DFT results

According to r²SCAN+rVV10 shifted to the HSE06 gap, KPbMgCl6 in P-31c has a RI at 589 nm (polarization ⊥ c) of 2.38 and a refractive index at 589 nm for light polarized along c of 2.18.

At the r²SCAN shifted to the HSE06 gap level, TlAgPbF6 in P42nm shows a RI at 589 nm (polarization ⊥ c) of 1.78 and a refractive index at 589 nm for light polarized along c of 1.80.

At the r²SCAN shifted to the HSE06 gap with spin–orbit coupling level, BaUZrO6 in P-31c shows a RI at 589 nm (polarization ⊥ c) of 2.02 and a refractive index at 589 nm for light polarized along c of 1.86.

At the r²SCAN shifted to the HSE06 gap level, LaSiAs3 in Pna21 shows a n_a(589 nm) of 3.92, an index of refraction along b at a wavelength of 589 nm of 4.10 and a refractive index at 589 nm for light polarized along c of 4.11.

According to r²SCAN shifted to the HSE06 gap, Hf3Sn2S8 in C2/m has a RI at 589 nm (4° from the c axis) of 3.60, an index of refraction along b at a wavelength of 589 nm of 3.59 and a refractive index (589 nm, nearly ⊥ bc plane) of 4.02.

At the r²SCAN+rVV10 shifted to the HSE06 gap level, Na3TcCl7 in Cm shows a RI at 589 nm (24° from the c axis) of 1.81, an index of refraction along b at a wavelength of 589 nm of 1.83 and an index of refraction at 589 nm along a principal axis tilted 29° from a of 1.83.

At the r²SCAN shifted to the HSE06 gap level, YZn3P3 in P63/mmc shows a RI at 589 nm (polarization ⊥ c) of 4.00 and a refractive index at 589 nm for light polarized along c of 4.08.

At the r²SCAN shifted to the HSE06 gap level, CsGeF5 in Imma shows a n_a(589 nm) of 1.43, an index of refraction along b at a wavelength of 589 nm of 1.42 and a refractive index at 589 nm for light polarized along c of 1.42.

According to r²SCAN shifted to the HSE06 gap with spin–orbit coupling, Bi3(Se2O5)(SeO3)3F in P21 has an index of refraction at 589 nm along a principal axis tilted 30° from a of 2.05, an index of refraction along b at a wavelength of 589 nm of 2.07 and a RI at 589 nm (37° from the c axis) of 2.09.

According to r²SCAN+rVV10 shifted to the HSE06 gap, Cd2SnS4 in I-4 has a RI at 589 nm (polarization ⊥ c) of 2.55 and a refractive index at 589 nm for light polarized along c of 2.56.

According to r²SCAN+U shifted to the HSE06 gap, Ca2NiTe4O10Cl2 in P-1 has a RI at 589 nm (44° from the c axis) of 1.93, an index of refraction at 589 nm along a principal axis tilted 44° from a of 2.06 and a real part of the refractive index at 589 nm with the electric field 39° off the b axis of 2.10.

According to r²SCAN+rVV10 shifted to the HSE06 gap, In2TeS5 in P1 has an index of refraction at 589 nm along a principal axis tilted 40° from a of 2.47, a real part of the refractive index at 589 nm with the electric field 13° off the b axis of 2.82 and a RI at 589 nm (21° from the c axis) of 3.09.

At the r²SCAN shifted to the HSE06 gap level, Ca2MgWO6 (calcium magnesium tungstate) in I4/m shows a RI at 589 nm (polarization ⊥ c) of 2.11 and a refractive index at 589 nm for light polarized along c of 2.12.

At the r²SCAN+rVV10 shifted to the HSE06 gap level, K3Ce2ScSe6 in C2/m shows a n(589 nm, E ⊥ ab) of 2.08, an index of refraction along b at a wavelength of 589 nm of 2.22 and a n_a(589 nm) of 2.22.

At the r²SCAN shifted to the HSE06 gap level, Sr2MgMoN4 in Pmmn shows a n_a(589 nm) of 2.44, an index of refraction along b at a wavelength of 589 nm of 2.53 and a refractive index at 589 nm for light polarized along c of 2.44.

According to r²SCAN shifted to the HSE06 gap, BaCu2S2 in Pnma has a n_a(589 nm) of 2.88, an index of refraction along b at a wavelength of 589 nm of 3.04 and a refractive index at 589 nm for light polarized along c of 3.12.